First-principles data

[HSE06] F-43m InP(110) on F-43m CdSe(110), fit 2 (remark: this method missed its lab check): valence band offset Ev(film) − Ev(substrate) = 0.47 eV, conduction band offset Ec(film) − Ec(substrate) = 0.47 eV
[r²SCAN+SOC] alpha-titanium nitride bromide (#59) (remark: The undoped crystal's own electrons and holes change the coefficient by 10 μV/K or more up to 10¹⁸ per cm³ at 900 K, and the second set's often at heavier doping and lower temperature too. Those values hang on the gap, and on giving electrons and holes the same relaxation time. r2SCAN usually makes a gap too narrow. HSE06 gives these bands a gap of 1.61 eV): intrinsic σ/τ at 600 K = 0.0015 ×10¹⁸ per Ω m s, intrinsic σ/τ at 900 K = 0.040 ×10¹⁸ per Ω m s